{"compound": "Zn3Mo2O9", "space_group": "P21/m", "method": "r²SCAN+U", "unit-cell volume (Z = 2) [Å³]": 409.6}
{"compound": "tantalum pentachloride (TaCl5)", "space_group": "No. 12", "method": "PET-OMATPES (a learned potential that was trained on r²SCAN), at its own relaxed structure and not DFT's", "unit-cell volume (72 atoms) [Å³]": 2058}